First-principles data

Crystal & Space group & Functional & Result & experiment \\
\hline
Rb2Np2O7 & Imma & r2SCAN meta-GGA & energy above the convex hull 0.0 meV/atom; crystal binding energy relative to isolated atoms 5.62 eV per atom; mass density 6.60 g/cm³; SOC-corrected formation energy -2.921 eV per atom & Rb2Np2O7 (phase not stated): formation enthalpy -2914 kJ/mol (298.15 K) \\
RbBeScS3 & Cmcm & r2SCAN meta-GGA & energy above the convex hull 0.0 meV/atom; crystal binding energy relative to isolated atoms 4.66 eV per atom; mass density 2.91 g/cm³ & - \\
K3GdGe3O8(OH)2 & Pnma & r2SCAN meta-GGA & energy above the convex hull 0.0 meV/atom; crystal binding energy relative to isolated atoms 4.78 eV per atom; mass density 3.81 g/cm³ & - \\
Cs2CaCuCl6 & I4/mmm & r2SCAN+rVV10 & energy above the convex hull 37 meV/atom; crystal binding energy relative to isolated atoms 3.63 eV per atom; mass density 3.55 g/cm³ & - \\
Ba2Sr3 & R-3m & r2SCAN meta-GGA & energy above the convex hull 0.0 meV/atom; crystal binding energy relative to isolated atoms 1.91 eV per atom; mass density 2.93 g/cm³ & - \\
RaCa2As2 & P-3m1 & r2SCAN+rVV10 & energy above the convex hull 0.0 meV/atom; crystal binding energy relative to isolated atoms 3.81 eV per atom; mass density 4.48 g/cm³; SOC-corrected formation energy -1.363 eV per atom & - \\
NaCo3(HPO4)2(PO4) & C2/c & r2SCAN+U & energy above the convex hull 0.0 meV/atom; mass density 3.77 g/cm³ & - \\
C8H24As6BiN2RbS12 & R-3 & r2SCAN+rVV10 & energy above the convex hull 51 meV/atom; crystal binding energy relative to isolated atoms 3.68 eV per atom; mass density 2.76 g/cm³; SOC-corrected formation energy -0.234 eV per atom & - \\